DFT results

crystal & space group & case & theory & result \\
\hline
Sn2O3 & R-3 & O vacancy & r²SCAN+rVV10 with HSE06 band edges & zero-phonon line (ZPL) for hole capture at q = -1 2.22 eV; d$_{FC}$ (hole capture, initial charge state -1) 0.47 eV; ⟨ħω⟩ (h⁺ capture, initial q = -1) 46 meV; classical nonradiative hole-trapping barrier (defect charge -1 before capture) 1.64 eV; PL peak position for radiative hole capture by the -1 charge state 1.75 eV; spectral width of the emission at room temperature (h⁺ capture, initial q = -1) 0.41 eV \\
LaCu3Se3 & P-31m & - & r²SCAN & ab-plane hole mass 0.53 m_0; m$_h$* (∥ c) 1.1 m_0 \\
Zr$_2$TaNbO$_8$F$_2$ & P2, #3 & - & PET-OMAD-S (machine-learned potential) & lowest optical phonon frequency at Γ (imaginary shown as negative) 90.57 cm-1 \\
Mg$_8$Pt$_2$Cu & C2/m, #12 & - & r²SCAN & imaginary dielectric function ε$_2$ (interband only) at 0.5 eV 87; imaginary dielectric function ε$_2$ (interband only) at 0.75 eV 55; imaginary dielectric function ε$_2$ (interband only) at 1 eV 40; imaginary dielectric function ε$_2$ (interband only) at 1.25 eV 29; imaginary dielectric function ε$_2$ (interband only) at 1.5 eV 21; imaginary dielectric function ε$_2$ (interband only) at 2 eV 13 \\